Computed values

Ag3Sb3Te2 in P4/mmm
functional: DFT (r2SCAN)
V/N: 26 Å3/atom

hexagonal Nb2Rb3Br9 in P63/mmc
functional: r2SCAN+rVV10
E(VB) − E(VB−1) in the spin channel of the valence-band maximum: 0.00 eV

monoclinic Ti2NpO6 in C2/m
functional: r2SCAN+U
maximum local magnetic moment: 2.60 μ_B

rhombohedral Co3Zr2Ge2 in R3m
functional: DFT (r2SCAN)
free-carrier plasma frequency: 1.79 eV
Fermi-surface rms average of vF: 1.74 ×10⁵ m/s
figure of merit ρ0λ: 28.1 ×10⁻¹⁶ Ω m²
lowest plasma frequency ωp: 1.66 eV
ωp,max: 1.85 eV
resistivity–mean free path product along the best axis: 26.4 ×10⁻¹⁶ Ω m²